Computed values

Compound & Symmetry & System & Functional & Result \\
\hline
monoclinic KTlHfTiTe4 & P2/m, no. 10 & - & DFT (r2SCAN) & net magnetization 0.01 μ_B/atom \\
KTbZnTe3 & Cmcm & (010) surface & r2SCAN+rVV10 & specific surface energy 0.28 J m⁻² \\